According to r²SCAN, KNbO(P2O7) (P21/c) has a specific heat cv at 298 K of 0.623 J g⁻¹ K⁻¹.
According to r²SCAN, orthorhombic MgHfN₂ (Pnma, No. 62) has a specific heat cv at 298 K of 0.320 J g⁻¹ K⁻¹.
According to r2SCAN+U+rVV10, monoclinic Mn₂PdO₆ (C2/m, No. 12) has a specific heat cv at 298 K of 0.494 J g⁻¹ K⁻¹.
At the r²SCAN level, cubic K₂Sn₂O₃ shows a specific heat cv at 298 K of 0.425 J g⁻¹ K⁻¹.